First-principles data

Compound  Space group  Case  Functional  Remark  Result
Ti2MoC3  Pnma  (001) surface, ending in half a plane of Ti2C2 over Mo  DFT-r2SCAN  -  surface formation energy 2.45 J/m²
tetragonal Ga₂Se₃ (gallium selenide)  I4₁md  -  r2SCAN+rVV10  -  Vzz(Ga) -5.13 ×10²¹ V/m²; ηQ(Ga) 0.43; size of the Ga NMR quadrupolar coupling CQ 21.2 MHz; maximum gallium nuclear quadrupole resonance (NQR) frequency 10.9 MHz
trigonal Nd₂PdGeRu₂O₁₂  P312  -  r2SCAN+rVV10  -  ΔHf -1.92 eV/atom
Co2(TeO3)Br2  Pccn  -  r2SCAN+U+rVV10  -  energy above the convex hull 2 meV atom⁻¹; D_calc 4.73 g/cm3; energy of formation including the spin-orbit interaction -1.026 eV/atom
LiMgPdSn-type TiFeCoAl  -  -  r2SCAN + SOC  The undoped crystal's own electrons and holes change the coefficient by 10 μV/K or more up to 10¹⁹ per cm³ at 600 K and up to 10²⁰ at 900 K, and the second set's often at heavier doping and lower temperature too. Those values hang on the gap, and on giving electrons and holes the same relaxation time. HSE06 gives these bands a gap of 1.43 eV  thermopower S (undoped, T = 300 K) 99 μV/K; thermopower S (undoped, T = 600 K) 53 μV/K; thermopower S (undoped, T = 900 K) 34 μV/K
HgCdTe2  P3m1  -  r2SCAN+rVV10  -  pressure derivative of the band gap 56.6 meV/GPa; calculated dE_g/d ln V -2.41 eV; calculated dE_g^dir/d ln V -2.41 eV; hydrostatic bulk modulus 42.6 GPa
LuN(100)/trigonal La₂O₃(0001)  -  -  r2SCAN+rVV10  -  work of separation 1.35 J/m²; minimum atom–atom distance between film and substrate 2.24 angstrom; interface dipole potential step ΔV 0.46 eV
cubic ordered Mg₀.₁₂₅Zn₀.₈₇₅Se  F4̄3m  Zr_Mg defect  DFT-HSE06  further charges may be stable  zero-phonon transition energy for hole capture by the q = +1 defect 1.39 eV; lattice reorganization energy λ (h⁺ capture, initial q = +1) 0.31 eV; average phonon energy ⟨ħω⟩ for hole trapping at a defect of charge +1 26 meV; lower bound on the Huang–Rhys factor S for hole capture in charge state +1 11.7; classical barrier for nonradiative hole capture in charge state +1 0.96 eV; luminescence peak if a centre of charge +1 captures a hole radiatively 1.09 eV
monoclinic Tl₂PmTbSe₄ (thallium promethium terbium selenide)  P2/m  -  r2SCAN+rVV10  4f levels left out  energy above the convex hull 2 meV atom⁻¹; D_calc 7.29 g/cm3; energy of formation including the spin-orbit interaction -1.565 eV/atom
monoclinic Sc₄Ta₂In₃C₃ (scandium tantalum indium carbide)  C2/c  -  DFT-r2SCAN  -  N_3d(EF) of Sc in states/(eV·Sc atom) 0.63; N_5d(EF) of Ta in states/(eV·Ta atom) 0.75; N_5s(EF) of In in states/(eV·In atom) 0.052; N_5p(EF) of In in states/(eV·In atom) 0.31; N_2p(EF) of C in states/(eV·C atom) 0.11
tetragonal ZrTiPt₂Si₂ (zirconium titanium platinum silicide)  P4̄m2  -3% biaxial strain in the (001) plane  DFT-PBEsol  -  frequency of the lowest Γ-point optical mode (negative values denote imaginary frequencies) 105.1 cm^-1
C13H21BrN2O  P-1  -  r2SCAN+rVV10  -  ΔHf -0.21 eV/atom
HgBeSe2  Pna21  interstitial Hg, in the growth that favours it most  r2SCAN with HSE06 band edges  -  E_form at the VBM (q = +2) 0.20 eV; E_form at the VBM (q = 0) 3.16 eV; E_form at the VBM (q = -1) 5.00 eV; E_form at the VBM (q = -2) 6.98 eV
tetragonal Mn₈Ge (manganese germanide)  I4/mmm  (211) face  DFT-r2SCAN  -  surface formation energy 1.72 J/m²
LuTiO3  Pnma  -  r2SCAN+U  -  site magnetic moment (max.) 0.68 μB; μ0M 0.21 T; energy of the lowest non-ferromagnetic order relative to the ferromagnetic state 4 meV per magnetic atom
trigonal RhPt₆Ag₃ intermetallic  P3m1  -  MACE-MPA-0 (machine-learned potential)  -  volume per atom 16.1 Å3/atom
NiIrO4  P2/c  (110) surface, slab: large  RPBE  -  H adsorption energy (RPBE) -1.33 eV; S adsorption energy (RPBE) -0.772 eV; DFT-RPBE ΔΔE_ads(H − S) -0.56 eV
Rh2HfGe  Cmcm  -  DFT-r2SCAN  -  L* value 72; redness (a*) 2; yellowness (b*) -2; CIE 1976 a,b chroma 2
tetragonal AgCuZnSnTe₄  I4̄  -  DFT-HSE06  -  B (HSE06) 45 GPa; shear modulus (HSE06) 20 GPa; modulus of elasticity (HSE06) 52 GPa
tetragonal K₃Ag₂F₆ (potassium silver fluoride)  I4/mmm  -  DFT-r2SCAN  -  ΔHf -2.18 eV/atom
orthorhombic K₄SiGeP₄  I222  -1% uniaxial strain along [001]  DFT-PBEsol  -  frequency of the lowest Γ-point optical mode (negative values denote imaginary frequencies) 75.14 cm^-1; mean electronic dielectric constant ε∞ 5.917; zero-frequency electronic refractive index (directional average) 2.432
monoclinic Hg₃ZrSe₂Cl₆  P2₁/c  -  r2SCAN+rVV10  -  root-mean-square displacement of Hg along one axis at 0 K 0.045 angstrom; root-mean-square displacement of Zr along one axis at 0 K 0.042 angstrom; root-mean-square displacement of Se along one axis at 0 K 0.046 angstrom; root-mean-square displacement of Cl along one axis at 0 K 0.067 angstrom
orthorhombic Nb₂V₂CrMoAl₂  Pmn2₁  2 + 2 superlattice  SevenNet-0 (machine-learned potential)  -  bulk modulus B0 191 GPa
rhombohedral KF₂H  R3̄m  -  HSE06@PBE  -  calculated energy band gap 8.84 eV